HSE06 run on ZnKSb (space group P6₃/mmc) finished: unit-cell volume (6 atoms) = 190.3 Å³, volume per atom = 31.71 Å³
PBEsol run on Al₃CuRh₂ (space group P4/mmm) finished: volume of the unit cell = 78.31 Å³, number of formula units Z = 1
SevenNet-0 (machine-learned potential) run on MgHg2ZnSe4 (space group R3m) finished: unit cell volume (hexagonal axes) = 672.2 Å³, number of formula units Z = 3, volume per atom = 28.01 Å³
HSE06+D3(BJ) run on TiZrSe₄Br₄ (space group C2) finished: unit cell volume = 499.9 Å³, number of formula units Z = 2